DFT (r2SCAN) gives Cu2 Ga3 Ni1 Sc1 Zr2 [Amm2] a field gradient Vzz (Cu) of 1.16 ×10²¹ V/m², a field gradient's asymmetry (Cu) of 0.56, a quadrupole coupling size (Cu) of 6.15 MHz and a highest NQR line (Cu) of 3.23 MHz.
r2SCAN+rVV10 predicts that C10H10N4O [Cc] has a field gradient Vzz (O) of -21.0 ×10²¹ V/m², a field gradient's asymmetry (O) of 0.66, a quadrupole coupling size (O) of 13.0 MHz and a highest NQR line (O) of 3.63 MHz.
r2SCAN+U+rVV10 predicts that Cu2 I4 Mn1 [P-42m] has a field gradient Vzz (Cu) of -0.49 ×10²¹ V/m², a field gradient's asymmetry (Cu) of 0.19, a quadrupole coupling size (Cu) of 2.59 MHz, a highest NQR line (Cu) of 1.30 MHz, a field gradient Vzz (Mn) of 0.031 ×10²¹ V/m² and a field gradient's asymmetry (Mn) of 0.00.
r2SCAN+rVV10 gives Cl6 Li1 Re1 Tl1 [P-31c] a field gradient Vzz (Li) of 0.011 ×10²¹ V/m², a field gradient's asymmetry (Li) of 0.05, a quadrupole coupling size (Li) of 0.011 MHz, a highest NQR line (Li) of 0.005 MHz, a field gradient Vzz (Tl) of -6.87 ×10²¹ V/m² and a field gradient's asymmetry (Tl) of 0.02.
DFT (r2SCAN) gives La2 Mn1 Ni2 [Immm] a field gradient Vzz (La) of -7.41 ×10²¹ V/m², a field gradient's asymmetry (La) of 0.81, a quadrupole coupling size (La) of 36.9 MHz, a highest NQR line (La) of 7.35 MHz, a field gradient Vzz (Mn) of 7.38 ×10²¹ V/m² and a field gradient's asymmetry (Mn) of 0.82.
DFT (r2SCAN) gives rubidium tetrafluoroberyllate [Pnma] a field gradient Vzz (Be) of 0.048 ×10²¹ V/m², a field gradient's asymmetry (Be) of 0.99, a quadrupole coupling size (Be) of 0.062 MHz and a highest NQR line (Be) of 0.036 MHz.
DFT (r2SCAN) predicts that Cs1 H3 O6 P2 [P-1] has a field gradient Vzz (Cs) of 1.25 ×10²¹ V/m², a field gradient's asymmetry (Cs) of 0.89, a quadrupole coupling size (Cs) of 0.103 MHz and a highest NQR line (Cs) of 0.020 MHz.
DFT (r2SCAN) gives Al3 Ru1 Sc2 [R-3m] a field gradient Vzz (Sc) of 1.17 ×10²¹ V/m², a field gradient's asymmetry (Sc) of 0.00, a quadrupole coupling size (Sc) of 6.24 MHz, a highest NQR line (Sc) of 1.34 MHz, a field gradient Vzz (Ru) of 1.57 ×10²¹ V/m² and a field gradient's asymmetry (Ru) of 0.00.
r2SCAN+rVV10 gives As1 Se1 Sn3 Te1 [P2_1/m] a field gradient Vzz (Se) of 5.70 ×10²¹ V/m² and a field gradient's asymmetry (Se) of 0.52.
DFT (r2SCAN) gives Ba2 K1 Nb3 O10 [P4/mmm] a field gradient Vzz (K) of 0.78 ×10²¹ V/m², a field gradient's asymmetry (K) of 0.00, a quadrupole coupling size (K) of 1.14 MHz, a highest NQR line (K) of 0.570 MHz, a field gradient Vzz (Ba) of 2.86 ×10²¹ V/m² and a field gradient's asymmetry (Ba) of 0.00.
r2SCAN+U predicts that Cr1 O2 Si1 [P2/c] has a field gradient Vzz (Cr) of 0.46 ×10²¹ V/m², a field gradient's asymmetry (Cr) of 0.50, a quadrupole coupling size (Cr) of 1.68 MHz, a highest NQR line (Cr) of 0.874 MHz, a field gradient Vzz (Si) of 3.91 ×10²¹ V/m² and a field gradient's asymmetry (Si) of 0.32.
r2SCAN+rVV10 gives ThSe2 [Pnma] a field gradient Vzz (Th) of -18.9 ×10²¹ V/m², a field gradient's asymmetry (Th) of 0.45, a quadrupole coupling size (Th) of 1421 MHz and a highest NQR line (Th) of 411 MHz.